Calculated properties

SrInP (space group P3m1, No. 156) was studied in PET-OMAD-S (machine-learned potential), where its cell volume (3 atoms) equals 82.25 Å³. Within SevenNet-0 (machine-learned potential), HfTiN2O (space group I4mm) is found to have a cell volume of 159.0 Å³ and a number of formula units Z of 2. Within r2SCAN+rVV10, Ca2PbO3 (space group P21/m, No. 11) is found to have a cell volume (12 atoms) of 183.1 Å³. Within DFT-HSE06, LuInSe2 (space group Cm) is found to have a cell volume (Z = 2) of 223.4 Å³.